Computed values

delta1-molybdenum mononitride (MoN) by r²SCAN -> vib. entropy (50 K) 1.2 J/(mol K), vib. entropy (100 K) 7.6 J/(mol K), vib. entropy (200 K) 24.0 J/(mol K), vib. entropy (298 K) 38.6 J/(mol K), vib. entropy (600 K) 69.6 J/(mol K), vib. entropy (1000 K) 94.0 J/(mol K)
monoclinic Rh3 Ru2 (No. 12) by r²SCAN -> energy above the ground-state hull 44 meV/atom, cohesive energy 5.75 eV atom⁻¹, total density of states (TDOS) at EF 1.08 per eV per atom, bare linear specific-heat coefficient γb 12.65 mJ/(mol K²), density ρ 12.45 g cm⁻³
hexagonal Al5 Rh2 (No. 194) by r²SCAN -> specific heat c at T = 300 K 0.461 kJ/(kg K), electronic contribution to the heat capacity 0.7 J/(mol K)
orthorhombic Fe5 Hf6 Ir1 (No. 65) by r²SCAN -> energy above the ground-state hull 54 meV/atom, cohesive energy 6.03 eV atom⁻¹, total density of states (TDOS) at EF 0.34 per eV per atom, bare linear specific-heat coefficient γb 9.6 mJ/(mol K²), density ρ 13.45 g cm⁻³, energy of formation including the spin-orbit interaction -0.321 eV atom⁻¹